Calculated properties

Q: What does r2SCAN meta-GGA give for BaTb2ZnO5 [Pnma] (at 300 K)?
A: The 50% thermal conductivity accumulation frequency is 50 cm^-1 and the 90% thermal conductivity accumulation frequency is 151 cm^-1.